First-principles data

| formula | symmetry | theory | result |
|---|---|---|---|
| AlPt8 | I4/mmm, no. 139 | r2SCAN meta-GGA | bare conduction-electron plasma energy E_p 6.39 eV; minimum unscreened plasma energy over polarizations 6.15 eV; plasmonic quality factor −ε_1/ε_2 at 633 nm 0.68; absorptance averaged over the solar spectrum in the opaque limit 26 %; daylight transmittance of a 10 nm film 20 %; spectral width of the indefinite-permittivity range 0.00 eV |
| Au2Pt5La5 | C2/m, no. 12 | r2SCAN meta-GGA | bare conduction-electron plasma energy E_p 2.90 eV; minimum unscreened plasma energy over polarizations 2.37 eV; lowest plasmon frequency 11.82 eV; absorptance averaged over the solar spectrum in the opaque limit 48 %; daylight transmittance of a 10 nm film 35 %; spectral width of the indefinite-permittivity range 0.00 eV |